Compound  Space group  System  Theory  Result
Sr3BiRhO6  R-3c  at a temperature of 600 K  r2SCAN  lattice thermal conductivity within one 100 nm grain (a) 1.4 W/(m K); lattice thermal conductivity within one 100 nm grain (b) 1.4 W/(m K); lattice thermal conductivity within one 100 nm grain (c) 2.1 W/(m K)
Sr4Bi2O  I4mm  (100) surface plane, 12.4-Å-thick slab  PBEsol  work function 3.0 eV
CuCd2GaS4  I-42m  -  r2SCAN  density 4.63 g/cm³; energy above competing phases 26 meV/atom; cohesive energy 3.32 eV/atom
BaAl2Si3O4N4  Cmc2_1  -  r2SCAN  mean Bader basin volume (Ba) 26.7 Å³; mean Bader basin volume (Al) 3.5 Å³; mean Bader basin volume (Si) 3.1 Å³; mean Bader basin volume (O) 17.0 Å³; mean Bader basin volume (N) 17.8 Å³
C10H14O5  P-1  -  r2SCAN+rVV10  energy above hull 246 meV/atom; cohesive energy 4.63 eV/atom; density 1.44 g/cm³
NaUCl5  C2/c  -  r2SCAN+U  nearest neighbours (U–Cl) 2.58 Å; nearest neighbours (Na–Cl) 2.78 Å
CuNi7Sn8  P-3m1  -  WC  density of states within about 0.4 eV of the Fermi level 0.478 states/eV per atom
Sr2N2F  C2/c  -  r2SCAN  mean Bader charge (Sr) 1.49 e; mean Bader charge (N) -1.04 e; mean Bader charge (F) -0.90 e
CsGeTaS5  P-1  (100) surface plane, 13.2-Å-thick slab  PET-MAD-S 1.6 (machine-learned potential)  surface energy 0.2 J/m²
ordered SiTe0.5S1.5  Cm  -  LDA  electron effective mass 0.73 electron masses
Ba2Pd4AuIn3  P-4m2  -  r2SCAN  unscreened plasma energy of free electrons 4.22 eV; least unscreened plasma energy over polarisations 3.00 eV; lowest plasmon 9.35 eV; plasmonic quality −ε1/ε2 at 633 nm 0.73; sunlight absorbed by an opaque piece 37 %; daylight through a 10 nm film 42 %
Zr2V2GeSi  P4mm  -  r2SCAN  shear modulus 82.2 GPa; Young's modulus 207 GPa; Poisson ratio 0.26; density 6.40 g/cm³; hydrostatic bulk modulus 144 GPa; universal anisotropy index 2.8
Ni5SiP  P4/mmm  -  r2SCAN  unscreened plasma energy of free electrons 3.74 eV; lowest plasmon 20.99 eV; plasmonic quality −ε1/ε2 at 633 nm 0.31; sunlight absorbed by an opaque piece 39 %; daylight through a 10 nm film 24 %; width of hyperbolic range 0.00 eV
BaCuTeF  P4/nmm  (100) surface, ending in BaCuTeF over BaCuTeF  r2SCAN  surface energy 0.4 J/m²
CsCuBr3  C222_1  -  r2SCAN+rVV10  energy above hull 0.0 meV/atom; cohesive energy 2.99 eV/atom; density 4.86 g/cm³
Fe15O16  P1  -  HSE06  density 5.65 g/cm³; energy above competing phases 38 meV/atom